| Formula | Space group | Functional | Result |
|---|---|---|---|
| indium rhodium bromide InRhBr6 | C2 | hybrid DFT (HSE06) | theoretical minimum direct energy gap 3.04 eV; theoretical band gap with SOC 2.84 eV |
| As1 S3 Y1 | Ama2 | hybrid DFT (HSE06) | theoretical minimum direct energy gap 2.33 eV; theoretical band gap with SOC 2.33 eV |
| F1 La3 O8 Si2 | C2/c | hybrid DFT (HSE06) | theoretical minimum direct energy gap 6.61 eV; theoretical band gap with SOC 6.60 eV |
| hafnium molybdenum oxide HfMo2O8 | P-3m1 | hybrid DFT (HSE06) | theoretical minimum direct energy gap 4.87 eV; theoretical band gap with SOC 4.73 eV; theoretical spin-orbit-corrected direct band-gap energy 4.79 eV |